DFT results

r2SCAN meta-GGA predicts that the Y-Pt-Sn compound Y2PtSn in P2_1/m, no. 11 has an elastic constant (C11) of 148 GPa, an elastic constant (C12) of 62.8 GPa, an elastic constant (C13) of 38.6 GPa, an elastic constant (C22) of 136 GPa, an elastic constant (C23) of 85.3 GPa and an elastic constant (C33) of 105 GPa.
r2SCAN meta-GGA gives the La-Pd-Au compound LaPd2Au4 in I4/mmm, no. 139 an elastic constant (C11) of 172 GPa, an elastic constant (C12) of 131 GPa, an elastic constant (C13) of 89.7 GPa, an elastic constant (C33) of 208 GPa, an elastic constant (C44) of 28.4 GPa and an elastic constant (C66) of 53.9 GPa.
r²SCAN+U gives CrTi3Sb2(PO4)6 in P1, no. 1 an elastic constant (C44) of 57.1 GPa, an elastic constant (C55) of 58.0 GPa, an elastic constant (C66) of 50.6 GPa, an elastic constant (C14) of -12.7 GPa, an elastic constant (C15) of -0.8 GPa and an elastic constant (C16) of -1.2 GPa.
r2SCAN meta-GGA gives the Ta-Mo compound Ta5Mo3 in P2/m, no. 10 an elastic constant (C44) of 89.3 GPa, an elastic constant (C55) of 87.7 GPa, an elastic constant (C66) of 78.2 GPa, an elastic constant (C15) of -15.2 GPa, an elastic constant (C25) of 3.2 GPa and an elastic constant (C35) of 17.4 GPa.
r2SCAN meta-GGA gives CsAc(CO3)2 in C2/c, no. 15 an elastic constant (C46) of -0.5 GPa.
r²SCAN+rVV10 predicts that CuSeO3 (copper selenite) in C2/m, no. 12 has an elastic constant (C46) of -5.4 GPa.
r2SCAN meta-GGA gives BiSiF7 in P21 an elastic constant (C44) of 25.6 GPa, an elastic constant (C55) of 33.8 GPa, an elastic constant (C66) of 65.7 GPa, an elastic constant (C15) of 11.0 GPa, an elastic constant (C25) of 8.7 GPa and an elastic constant (C35) of -6.8 GPa.
r2SCAN meta-GGA predicts that NiCN2 in P63/mmc has an elastic constant (C11) of 183 GPa, an elastic constant (C12) of 64.9 GPa, an elastic constant (C13) of 95.9 GPa, an elastic constant (C33) of 449 GPa and an elastic constant (C44) of 23.0 GPa.
r2SCAN meta-GGA gives Ca2MnPt3Ge4 (calcium manganese platinum germanide) in P-4m2, no. 115 an elastic constant (C11) of 145 GPa, an elastic constant (C12) of 62.8 GPa, an elastic constant (C13) of 99.5 GPa, an elastic constant (C33) of 157 GPa, an elastic constant (C44) of 38.7 GPa and an elastic constant (C66) of 23.7 GPa.
r²SCAN+rVV10 gives PbAl2I2Br6 in C2/m, no. 12 an elastic constant (C46) of -2.4 GPa.
r2SCAN meta-GGA gives Na2Te2O7 in Imma an elastic constant (C11) of 270 GPa, an elastic constant (C12) of 75.5 GPa, an elastic constant (C13) of 43.2 GPa, an elastic constant (C22) of 211 GPa, an elastic constant (C23) of 68.2 GPa and an elastic constant (C33) of 174 GPa.
r2SCAN meta-GGA gives BiAuO3 (bismuth gold oxide) in Pbcm, no. 57 an elastic constant (C44) of 48.0 GPa, an elastic constant (C55) of 30.4 GPa and an elastic constant (C66) of 35.7 GPa.
r²SCAN+rVV10 gives K3Sr2US6 in C2/m an elastic constant (C11) of 77.5 GPa, an elastic constant (C12) of 23.9 GPa, an elastic constant (C13) of 22.3 GPa, an elastic constant (C22) of 77.2 GPa, an elastic constant (C23) of 21.6 GPa and an elastic constant (C33) of 59.3 GPa.
r2SCAN meta-GGA gives the Y-Pd-Al compound Y4Pd3Al16 in P4/mmm, no. 123 an elastic constant (C11) of 177 GPa, an elastic constant (C12) of 62.4 GPa, an elastic constant (C13) of 49.4 GPa, an elastic constant (C33) of 195 GPa, an elastic constant (C44) of 55.5 GPa and an elastic constant (C66) of 86.4 GPa.
r2SCAN meta-GGA gives Ti6O2N in Pnnm an elastic constant (C44) of 137 GPa, an elastic constant (C55) of 115 GPa and an elastic constant (C66) of 127 GPa.
r²SCAN+U+rVV10 gives MoC4O4F6 in P-1 an elastic constant (C44) of 7.8 GPa, an elastic constant (C55) of 11.0 GPa, an elastic constant (C66) of 8.4 GPa, an elastic constant (C14) of -1.2 GPa, an elastic constant (C15) of 3.8 GPa and an elastic constant (C16) of 0.6 GPa.
r2SCAN meta-GGA gives the Sc-Hf-Co-Cu compound ScHfCoCu in F-43m, no. 216 an elastic constant (C11) of 181 GPa, an elastic constant (C12) of 91.5 GPa and an elastic constant (C44) of 66.9 GPa.
r2SCAN meta-GGA gives BaSrMg2F8 (barium strontium magnesium fluoride) in I-4, no. 82 an elastic constant (C16) of 16.9 GPa.
r2SCAN meta-GGA gives Na2ZnSiO4 (sodium zinc orthosilicate) in Pc, no. 7 an elastic constant (C46) of 0.7 GPa.
r²SCAN+rVV10 predicts that In(TeO3)Cl in P2_1/c, no. 14 has an elastic constant (C11) of 59.3 GPa, an elastic constant (C12) of 6.4 GPa, an elastic constant (C13) of 28.4 GPa, an elastic constant (C22) of 144 GPa, an elastic constant (C23) of 22.8 GPa and an elastic constant (C33) of 141 GPa.
r2SCAN meta-GGA predicts that the Ni-Cu-Zn compound NiCu5Zn in Cm, no. 8 has an elastic constant (C46) of 0.5 GPa.
r2SCAN meta-GGA gives Cu2Zn in Cmcm an elastic constant (C11) of 218 GPa, an elastic constant (C12) of 133 GPa, an elastic constant (C13) of 85.6 GPa, an elastic constant (C22) of 218 GPa, an elastic constant (C23) of 82.4 GPa and an elastic constant (C33) of 258 GPa.
r²SCAN+rVV10 gives C12H8FeN4S2 in C2/c an elastic constant (C46) of -1.0 GPa.
r2SCAN meta-GGA gives the Hf-Cu-Zn-Sn compound HfCuZnSn in Pmmm, no. 47 an elastic constant (C11) of 200 GPa, an elastic constant (C12) of 74.1 GPa, an elastic constant (C13) of 92.4 GPa, an elastic constant (C22) of 171 GPa, an elastic constant (C23) of 81.0 GPa and an elastic constant (C33) of 199 GPa.
r2SCAN meta-GGA gives CsTi3O(PO4)(P2O7)2 in Cm an elastic constant (C46) of 5.1 GPa.
r2SCAN meta-GGA predicts that Ag4SF in P-1 has an elastic constant (C45) of -4.8 GPa, an elastic constant (C46) of -4.0 GPa and an elastic constant (C56) of 3.3 GPa.
r2SCAN meta-GGA predicts that the Sr-Ca-Ag compound SrCaAg in Cmcm, no. 63 has an elastic constant (C44) of 15.0 GPa, an elastic constant (C55) of 9.5 GPa and an elastic constant (C66) of 12.8 GPa.
r²SCAN+rVV10 predicts that C9H7AgBF4N7 in P2_1/m, no. 11 has an elastic constant (C46) of -1.4 GPa.
r²SCAN+rVV10 gives GaSe (gallium selenide) in C2/m, no. 12 an elastic constant (C46) of 11.4 GPa.
r2SCAN meta-GGA gives Y2OSe2 in Ibam, no. 72 an elastic constant (C44) of 29.4 GPa, an elastic constant (C55) of 49.1 GPa and an elastic constant (C66) of 32.4 GPa.
r2SCAN meta-GGA predicts that MgBe2As2 (magnesium beryllium arsenide) in P-3m1, no. 164 has an elastic constant (C11) of 180 GPa, an elastic constant (C12) of 40.7 GPa, an elastic constant (C13) of 32.9 GPa, an elastic constant (C33) of 166 GPa, an elastic constant (C44) of 34.4 GPa and an elastic constant (C14) of 2.0 GPa.
r2SCAN meta-GGA predicts that Zn3TeS2 in Cc, no. 9 has an elastic constant (C44) of 28.1 GPa, an elastic constant (C55) of 27.2 GPa, an elastic constant (C66) of 35.8 GPa, an elastic constant (C15) of 11.3 GPa, an elastic constant (C25) of -11.2 GPa and an elastic constant (C35) of -0.5 GPa.